compound; space group; functional; result
BaSr2TiSn2O9; P3m1, #156; DFT (PBEsol); volume of the unit cell (15 atoms) 195.8 Å³
Li2AgPS4; I-42m, #121; MACE-MPA-0 (machine-learned potential); "volume of the unit cell (Z = 2) 326.7 Å³; volume per atom 20.42 Å³"
RePt8; I4/mmm, #139; r2SCAN+rVV10; volume of the unit cell (Z = 2) 270.5 Å³
MgIrAgAl; F-43m; MS1; "volume of the unit cell 241.0 Å³; number of formula units Z 4"
Sn4S5Se2Te; P3m1, #156; rev-vdW-DF2; "volume of the unit cell 298.2 Å³; number of formula units Z 1"
InAlN2; R-3m; DFT (PBEsol); "volume of the unit cell (hexagonal axes) 127.1 Å³; number of formula units Z 3"
CdHgZn2Te4; P-42m, #111; MACE-MPA-0+D3(BJ) (machine-learned potential); "volume of the unit cell 254.2 Å³; number of formula units Z 1"
ZnCoTe2; Pmmm; MACE-MPA-0 (machine-learned potential); volume of the unit cell (4 atoms) 84.36 Å³
Ag3Sb; Pmmn; DFT (PBEsol); volume of the unit cell (Z = 2) 148.9 Å³
HgCrPuO6; P21/c; DFT (r2SCAN); "volume of the unit cell 508.7 Å³; number of atoms in the cell 36; volume per atom 14.13 Å³"
Sr2Au; Fm-3m, #225; DFT (PBEsol); volume of the unit cell (Z = 4) 428.7 Å³
Au2InAlS2Se2; P1, #1; TM; "volume of the unit cell 187.1 Å³; number of formula units Z 1"
In5Ga2AlN8; P3m1, #156; GFN1-xTB (tight binding); "volume of the unit cell 248.0 Å³; number of formula units Z 1; volume per atom 15.50 Å³"
Ir2CuAl; Fm-3m, #225; MACE-MPA-0 (machine-learned potential); "volume of the unit cell 214.4 Å³; number of formula units Z 4"
HfTiPd; Pnma, #62; r2SCAN+rVV10; "volume of the unit cell 217.3 Å³; number of formula units Z 4; volume per atom 18.11 Å³"
Mg6CdPb3; P-3m1, #164; DFT (r2SCAN); "volume of the unit cell 257.4 Å³; number of atoms in the cell 10; volume per atom 25.74 Å³"
CsK2Br3; Immm, #71; rev-vdW-DF2; "volume of the unit cell (12 atoms) 488.3 Å³; volume per atom 40.69 Å³"
Bi3AsTe3; P21/m; PET-OMAD-S (machine-learned potential); "volume of the unit cell 451.7 Å³; number of formula units Z 2"
CaCdZn2S4; Amm2, #38; PET-MAD-S 1.6 (machine-learned potential); "volume of the unit cell (16 atoms) 376.0 Å³; volume per atom 23.50 Å³"
Nb6Mo5Cu; Immm, #71; PET-OMat-S (machine-learned potential); volume of the unit cell (Z = 2) 401.5 Å³
Sc2InN3; I4/mmm, #139; DFT (LDA); "volume of the unit cell 137.4 Å³; number of formula units Z 2; volume per atom 11.45 Å³"
Sr2ZnReO6; I4/m, #87; DFT (r2SCAN); "volume of the unit cell 249.6 Å³; number of atoms in the cell 20"
Ta3Hg; Pm-3n; OFR2; "volume of the unit cell (8 atoms) 144.5 Å³; volume per atom 18.06 Å³"
Ga2AlAs3; Cc; DFT (r2SCAN); "volume of the unit cell 547.3 Å³; number of atoms in the cell 24"